- LaCuAl6 (P4/mmm): r2SCAN (remark: metallic, and in good metals electrons carry most of the heat) κe (Wiedemann–Franz, 300 K) 31 W/(m K), bulk-to-shear modulus ratio 1.72, speed of longitudinal sound waves 6.08 km/s, shear sound velocity 3.48 km/s, Debye velocity 3.86 km/s, Debye characteristic temperature 430 K, minimum lattice thermal conductivity κ_min 1.0 W/(m K)